Compound, Space group, System, Theory, Ag binding energy (one added atom) [eV], Volume change on inserting one Ag atom [Å3], net cell magnetic moment change ΔM for one added Ag atom [μ_B]
Sr3Y(BO3)3, R-3, interstitial Ag, r2SCAN, -4.89, 30.4, 1